Computed values

At the DFT (PBEsol) level, Pt7Cu2 in P-31m shows a volume of the unit cell of 129.0 Å³ and a number of formula units Z of 1. At the r2SCAN+rVV10 level, MgZn3Te4 in I-42m shows a volume of the unit cell (16 atoms) of 471.4 Å³. According to DFT (PBE), fluorite-type AuIn2 has a volume of the unit cell (Z = 4) of 298.9 Å³ and a volume per atom of 24.91 Å³. At the r2SCAN meta-GGA level, η-manganese(II) nitride in I4/mmm (remark: not the ground state) shows a volume of the unit cell of 103.6 Å³ and a number of atoms in the cell of 10. At the PET-OMAD-S (machine-learned potential) level, tin dioxide in P21/c shows a volume of the unit cell (48 atoms) of 666.1 Å³. At the DFT (PBEsol) level, U4ReOsAl6 in P-3m1 shows a volume of the unit cell of 211.6 Å³, a number of formula units Z of 1 and a volume per atom of 17.63 Å³. At the r2SCAN0 level, Cs2MgF4 in I4/mmm shows a volume of the unit cell of 254.0 Å³ and a number of formula units Z of 2. At the DFT-LDA level, HfZn3 in P4/mmm shows a volume of the unit cell of 59.63 Å³, a number of formula units Z of 1 and a volume per atom of 14.91 Å³. At the DFT (PBEsol) level, Mn2CoGe in P4/mmm shows a volume of the unit cell (Z = 1) of 46.24 Å³. According to r2SCAN+U, RbMnNpBr6 in P-31c has a volume of the unit cell of 692.1 Å³ and a number of formula units Z of 2. According to r2SCAN meta-GGA, Mg2SnTe3 in P-3m1 has a volume of the unit cell (Z = 1) of 171.1 Å³. According to r2SCAN meta-GGA, VPdAl2 in P4/mmm has a volume of the unit cell of 56.69 Å³, a number of formula units Z of 1 and a volume per atom of 14.17 Å³. At the PET-OMAD-S (machine-learned potential) level, In5AlSb6 in P3m1 shows a volume of the unit cell (12 atoms) of 403.9 Å³. According to r2SCAN meta-GGA, Ba7Nb(BO3)6 in R-3 has a volume of the unit cell (hexagonal axes, 96 atoms) of 1434 Å³ and a volume per atom of 14.94 Å³. According to DFT-LDA, demicheleite-(I) (bismuth sulfoiodide) in Pnma has a volume of the unit cell of 348.4 Å³ and a number of atoms in the cell of 12. At the DFT (PBE) level, YCl2 in I4/mmm shows a volume of the unit cell (Z = 2) of 162.0 Å³ and a volume per atom of 27.00 Å³. According to DFT (PBEsol), Sn7Si3C4 in R3m has a volume of the unit cell (hexagonal axes, 42 atoms) of 809.4 Å³ and a volume per atom of 19.27 Å³. At the PET-OMat-S (machine-learned potential) level, Rh4Ni2In2BC in I4/mmm shows a volume of the unit cell of 266.4 Å³, a number of formula units Z of 2 and a volume per atom of 13.32 Å³. According to DFT (PBEsol), AgBTeSe in I212121 has a volume of the unit cell (Z = 4) of 333.6 Å³ and a volume per atom of 20.85 Å³. According to DFT (PBEsol), BeZn4S2Se3 in R3m has a volume of the unit cell (hexagonal axes, 30 atoms) of 602.0 Å³ and a volume per atom of 20.07 Å³. At the DFT (PBEsol) level, Fe5Pb in P-3m1 shows a volume of the unit cell of 78.75 Å³ and a number of formula units Z of 1. According to SevenNet-l3i5 (machine-learned potential), CsAg3F6 in Cmmm has a volume of the unit cell of 376.0 Å³ and a number of formula units Z of 2. According to r2SCAN meta-GGA, tantalum pentoxide in I41/amd has a volume of the unit cell (28 atoms) of 386.4 Å³. At the r2SCAN meta-GGA level, HfW3Pd4Si4 in Pm shows a volume of the unit cell (Z = 1) of 177.1 Å³. According to DFT (PBEsol), CdZn2S2Se in I-4m2 has a volume of the unit cell of 264.6 Å³ and a number of atoms in the cell of 12. According to DFT (PBEsol), HfZr3Si4 in Pm has a volume of the unit cell of 137.0 Å³ and a number of formula units Z of 1. At the PBE0 level, CoP2 in P21/c shows a volume of the unit cell of 151.6 Å³, a number of formula units Z of 4 and a volume per atom of 12.63 Å³. According to r2SCAN+rVV10, La4ThAu2Bi in I4/mcm has a volume of the unit cell of 979.8 Å³ and a number of atoms in the cell of 32. According to r2SCAN+rVV10, lead zinc tungstate in I4mm has a volume of the unit cell of 263.4 Å³ and a number of atoms in the cell of 20. According to r2SCAN meta-GGA, CuInSnTeSe3 in P1 has a volume of the unit cell of 198.9 Å³ and a number of formula units Z of 1. According to r2SCAN+rVV10, Cu2Ni3S4 in R-3m has a volume of the unit cell (hexagonal axes) of 846.2 Å³ and a number of atoms in the cell of 54. According to PET-OMAD-S (machine-learned potential), Ta4Mo2Zn3Ga in Amm2 has a volume of the unit cell (Z = 2) of 307.9 Å³.